MnB4O7 [Cmcm], at 600 K by r2SCAN+U -> κL,a 10 W m-1 K-1, κL,b 10 W m-1 K-1, κL,c 11 W m-1 K-1
ordered Sn0.75Ge0.25S0.5Se1.5 [P3m1, no. 156], +2.4% uniaxial strain along [1-100] by rVV10 -> strain energy 3.360 meV/atom, uniaxial stress (tension positive) 1.471 GPa
c-boron nitride, complex of a nitrogen-site vacancy and a hydrogen interstitial defect by HSE06 (remark: the atom fills the vacancy; v_N–H_i can rearrange into a lower defect; v_N can rearrange into a lower defect) -> binding energy (V_N⁺¹ + H_i⁺¹ → (V_N–H_i)⁺², energy released on pairing) 3.27 eV
Cs4Hg3Br10 [I4/mmm, no. 139] by r2SCAN+rVV10 -> σ_abs/V for a small spherical nanoparticle in water at λ = 400–700 nm 5.4 μm²/μm³, σ_abs/V for a small spherical nanoparticle in water at λ = 700–1350 nm 2.5 μm²/μm³
V6FeAl [Pm-3, no. 200] by r2SCAN -> N(EF) 0.62 per eV per atom
AuIn2 [P2_1/m, no. 11] by r2SCAN -> Au 5d PDOS at EF (states/eV/Au atom) 0.089, In 5s PDOS at EF (states/eV/In atom) 0.13, In 5p PDOS at EF (states/eV/In atom) 0.34
TiNbAu [P4/nmm, no. 129] by r2SCAN+SOC -> ΔEf -0.34 eV/atom
Tl2Hg2PdCl8 [C2/m, no. 12] by r2SCAN+rVV10 (remark: without LO-TO splitting) -> maximum zone-center phonon frequency (no LO-TO splitting) 345 cm-1
ordered MoS0.5SeTe0.5 [P3m1, no. 156] by r2SCAN+rVV10 -> V/N 20.8 Å^3/atom
SrRhGe2 [Cmcm, no. 63] by r2SCAN -> number of electrons in occupied 4d states per Rh atom 8.5, EF-referenced center of mass of the occupied Rh 4d partial DOS -2.69 eV, number of electrons in occupied 4s states per Ge atom 1.5, EF-referenced center of mass of the occupied Ge 4s partial DOS -8.76 eV, number of electrons in occupied 4p states per Ge atom 3.0, EF-referenced center of mass of the occupied Ge 4p partial DOS -2.89 eV
NaCa2TcN4 [Pmn2_1, no. 31] by r2SCAN -> ΔEf -0.81 eV/atom
Ca2HgAsP [Cmc2_1, no. 36] by r2SCAN -> calculated density 5.29 g/cm^3, energy relative to competing phases 27 meV/atom, atomization energy per atom 3.18 eV/atom